Calculated properties

Compound & Space group & Method & Remark & Result \\
\hline
VO2F & P21/c & r²SCAN+U+rVV10 & - & magnetic moment 0.00 μB per formula unit \\
2H-VS$_{2}$ & - & r²SCAN+rVV10+SOC & other calculations of this phase find no net moment & total magnetic moment per formula unit 0.97 μB \\
LiYSi & P$\bar{6}$2m, No. 189 & GGA-PBE & - & total spin moment 0.00 μB per formula unit \\
Ni$_{4}$GaSi$_{7}$ & R3m, No. 160 & r²SCAN & - & net moment per formula unit 0.00 μB \\